a-Si0.73Al0.17Ge0.1O1.915 / r2SCAN+rVV10 (remark: a learned potential made the glass; the cells have voids; this method failed its lab check; its conductivities tend to be low) / κ_AF at 600 K 1.03 W/(m K)
monoclinic CaCuGe2O6 in P21/c / r2SCAN+U / modulus of the copper nuclear quadrupole coupling e²Qq/h 90.9 MHz / frequency of the uppermost Cu NQR line 47.5 MHz
tetragonal GaNbNiRu in I-4m2 / DFT-r2SCAN / reflectance trough wavelength 410 nm / reflectance R(λ_dip) 51 %
BaCaGe2 in Pnma / DFT-r2SCAN / optical reflectivity R at 450 nm 43 % / optical reflectivity R at 550 nm 43 % / optical reflectivity R at 633 nm 40 % / optical reflectivity R at 650 nm 40 %
orthorhombic BaCrS3 in P212121 / DFT-r2SCAN (remark: the magnetic order is undecided) / total magnetic moment per atom 0.40 μB/atom
monoclinic CsLaO12P4 in P21, single point on the r2SCAN geometry / HSE06 with spin-orbit coupling / theoretical band gap 7.17 eV
tetragonal AsLiNa2Se4 in I-4 / r2SCAN+rVV10 / mean Na Bader volume 10.8 Å^3 / mean Li Bader volume 3.9 Å^3 / mean As Bader volume 17.1 Å^3 / mean Se Bader volume 39.6 Å^3
tetragonal OPSbSr4 in I4mm / DFT-HSE06 / theoretical lowest direct bandgap 1.81 eV / bandgap calculated with spin–orbit coupling (SOC) 1.64 eV / theoretical min. direct gap (incl. SOC) 1.67 eV
rhombohedral Ni2Rh7Y3 in R-3m / DFT-r2SCAN / formation enthalpy -0.58 eV atom⁻¹
Sr2Sn in Pnma / r2SCAN+rVV10 / crystal density 4.33 g cm⁻³ / signed distance to the hull of all other phases (positive above) -68 meV/atom / cohesive energy 3.22 eV atom⁻¹; vs experiment: density = 4.29 g/cm³ (NiSiTi type, X-ray diffraction)
NaFe(SO4)2 in C2/m, at 300 K / r2SCAN+U / isochoric volumetric heat capacity 2.22 MJ/(m³ K)
orthorhombic La2Sn6Zn3 in Cmcm / DFT-r2SCAN / average La Bader charge 1.43 e / average Zn Bader charge -0.12 e / average Sn Bader charge -0.42 e
Mn2Au(110) grown on indium disilicate (010) / r2SCAN+rVV10 (remark: this method failed a lab check: work of separation) / ideal work of separation 2.12 J/m2
LiMgIrH6 in P-43m / r2SCAN + spin-orbit coupling / spin-orbit-induced spin splitting in the valence band 53 meV / conduction-band spin-orbit splitting Δ_SO 0.002 eV / spin splitting of the conduction band 0.00 meV
α-W(100) grown on tellurium(10-10) / r2SCAN+rVV10 (remark: this method failed a lab check: work of separation) / ideal work of separation 3.37 J/m2
rhombohedral AlInSb2 in R3m, p-type transport / HSE06 + spin-orbit coupling / maximum PF/τ at 300 K with a Seebeck coefficient of at least 100 μV/K in magnitude 3.2 ×10¹⁰ W/(m K² s)